Calculated properties

With DFT-r2SCAN, we obtain for C15 BiAu$_{2}$ a plasma frequency of 4.46 eV, a rms Fermi velocity of 8.78 ×10⁵ m/s and a resistivity times mean free path of 22.8 ×10⁻¹⁶ Ω m².
Calculations on Zn$_{5}$TiSb in P4/mmm, tetragonal with PET-OMat-S (machine-learned potential) yield a lowest optical phonon at the zone centre (negative if imaginary) of 71.54 cm⁻¹.